Computed values

r2SCAN+rVV10 predicts that C5H5N9O6 (P-1) has an energy above hull of 607 meV/atom, a cohesive energy of 4.47 eV/atom and a density of 1.88 g/cm³. r2SCAN+rVV10 predicts that SrMgAsBr (R-3m) has an energy above hull of 28 meV/atom, a cohesive energy of 3.68 eV/atom and a density of 3.84 g/cm³. r2SCAN+rVV10 predicts that TlHgSbTe3 (Cmc21) has an energy above hull of 19 meV/atom, a cohesive energy of 2.43 eV/atom, a density of 7.85 g/cm³ and a formation energy with spin-orbit coupling of -0.177 eV/atom. r2SCAN meta-GGA predicts that Rb2CdSiO4 (C2221) has an energy above hull of 0.0 meV/atom, a cohesive energy of 4.52 eV/atom and a density of 4.75 g/cm³.